Simulation summary

chalcopyrite CdSnP2 (I-42d), on the r2SCAN+rVV10 structure by B3LYP -> calculated energy band gap 1.40 eV; vs experiment: band gap = 1.17 eV (chalcopyrite, direct, lowest interband transition A)
NaEu2AlP3 (C2/m) by DFT (r2SCAN) -> calculated energy band gap 0.00 eV
Cs2RbOCl (Cmcm) by hybrid DFT (HSE06) -> calculated energy band gap 2.45 eV
monoclinic Li3Y2NpTe6 (C2/m) by hybrid DFT (HSE06) -> calculated energy band gap 1.22 eV
monoclinic InGaAlSb2As (Cc) by hybrid DFT (HSE06) -> calculated energy band gap 1.10 eV
tetragonal Ge2Sn3ZnO6 (P4mm) by hybrid DFT (HSE06) -> calculated energy band gap 1.31 eV
cubic CaNi7Pt56 (Fm-3m) by DFT (r2SCAN) -> calculated energy band gap 0.00 eV
NbWIrO9 (P3m1) by hybrid DFT (HSE06) -> calculated energy band gap 0.00 eV